DFT results

1. VAsP [C2/m]: r²SCAN unit cell volume (Z = 4) 179.6 Å³, volume per atom 14.97 Å³
2. layered Li2MnO3: r²SCAN+U unit cell volume (Z = 4) 197.3 Å³
3. Sc4Ir3Ag [P4/mmm]: r²SCAN unit cell volume 139.4 Å³, number of formula units Z 1
4. Hg2SnS3 [P-3m1]: PET-OMat-S (machine-learned potential) unit cell volume (6 atoms) 135.3 Å³, volume per atom 22.54 Å³